Crystal, Symmetry, Method, Remark, Result
triclinic C12H8CuMo3N4O11, P-1, HSE06, -, theoretical band gap 3.75 eV
hexagonal BiTi, P63/mmc, r²SCAN, -, reflectance at 450 nm 45 %; reflectance at 550 nm 48 %; reflectance at 633 nm 47 %; reflectance at 650 nm 47 %
monoclinic TlBa2O7H7, C2/c, r²SCAN, -, mean Bader atomic volume of thallium 16.1 Å³; mean Bader atomic volume of barium 24.7 Å³; mean Bader atomic volume of oxygen 17.2 Å³; mean Bader atomic volume of hydrogen 2.4 Å³
amorphous Ta47Si25La19Hf9 oxide, -, r2SCAN with HSE06's shift, a learned potential made the glass, theoretical optical gap E_opt from Tauc extrapolation 5.130 eV; refractive index n at λ = 633 nm 1.932